Calculated properties

formula & space group & method & remark & net spin moment [μB/atom] \\
\hline
LiMgPd & P4/nmm & r2SCAN & - & 0.00 \\
BCMg & P6$_{3}$/mmc & r2SCAN & - & 0.00 \\
AsHNa$_{2}$ & Cmcm & r2SCAN & - & 0.00 \\
CaF$_{8}$Nd$_{8}$S$_{9}$ & I4/mmm & r2SCAN & 4f moments left out & 0.00 \\